Calculations on C12H18IN (space group P21) with r2SCAN+rVV10 yield a unit cell volume (Z = 2) of 611.2 Å³.